{"compound": "La3Ag3Sb4", "space_group": "I-43d", "method": "PET-OMat-S (machine-learned potential)", "unit cell volume [Å³]": 1077, "number of atoms in the cell": 40}
{"compound": "MnTeI", "space_group": "Pmmn", "method": "r2SCAN+rVV10", "unit cell volume (6 atoms) [Å³]": 179.6}
{"compound": "PdGaOsAsTe2", "space_group": "No. 14", "method": "r2SCAN+rVV10", "unit cell volume [Å³]": 488.2, "number of formula units Z": 4}
{"compound": "Cs2Zn2AsSb", "space_group": "No. 187", "method": "DFT (r2SCAN)", "unit cell volume [Å³]": 203.1, "number of formula units Z": 1}
{"compound": "Al3InB2N6", "space_group": "No. 1", "method": "PET-MAD-S 1.6+D3(BJ) (machine-learned potential)", "unit cell volume (12 atoms) [Å³]": 110.6}
{"compound": "MnAl2O4 spinel", "space_group": "Fd-3m", "method": "r2SCAN+U+rVV10", "unit cell volume [Å³]": 549.9, "number of formula units Z": 8, "volume per atom [Å³]": 9.820}
{"compound": "CoCuAl2", "space_group": "P-6m2", "method": "rSCAN", "unit cell volume [Å³]": 50.63, "number of formula units Z": 1, "volume per atom [Å³]": 12.66}
{"compound": "Sr2B2S5", "space_group": "No. 1", "method": "DFT (r2SCAN)", "unit cell volume [Å³]": 230.5, "number of formula units Z": 1}
{"compound": "Si5C", "space_group": "No. 187", "method": "hybrid DFT (HSE06)", "unit cell volume (Z = 2) [Å³]": 199.2}
{"compound": "SrAuCuSi2", "space_group": "F222", "method": "DFT (r2SCAN)", "unit cell volume [Å³]": 371.3, "number of formula units Z": 4}
{"compound": "Na2OsO4", "space_group": "No. 189", "method": "r2SCANh", "unit cell volume (21 atoms) [Å³]": 244.7}
{"compound": "CdZn2SeTe2", "space_group": "No. 8", "method": "DFT-PBEsol", "unit cell volume [Å³]": 333.7, "number of atoms in the cell": 12, "volume per atom [Å³]": 27.81}